First-principles data

Q: What does PET-OMat-S+D3(BJ) (machine-learned potential) give for 2H-SnS2 (space group P-3m1)?
A: The lowest ω_opt(Γ) (< 0 if imaginary) is 199.8 1/cm.

Task: estimate the PET-MAD-S 1.6 (machine-learned potential) result for ordered Sc0.5Al0.5N (space group R3m).
Answer: mean atomic volume 12.4 Å^3/atom

Task: estimate the r²SCAN result for PbPdCs (space group F-43m).
Answer: crystal density 6.35 g/cm³ and atomisation energy per atom 2.70 eV/atom

Task: estimate the GGA-PBEsol result for Zn2CdSeTe2 (space group I-4m2).
Answer: mean atomic volume 27.9 Å^3/atom

Q: What does PET-MAD-S 1.6+D3(BJ) (machine-learned potential) give for an isolated sheet of ordered SnSTe0.75Se0.25 (space group P3m1) (1 layer)?
A: The cleaving energy is 0.32 J/m2.

Task: estimate the PET-MAD-S 1.6 (machine-learned potential) result for SnSi4Ge5 (space group I-4m2).
Answer: lowest ω_opt(Γ) (< 0 if imaginary) 57.07 1/cm

Q: What does PBE+D3 give for ordered AlP0.25As0.75 (space group R3m)?
A: The heat of formation is -0.54 eV/atom.

Q: What does r²SCAN+rVV10 give for Na2PoI6 (space group P-31m)?
A: The heat of formation is -0.72 eV/atom.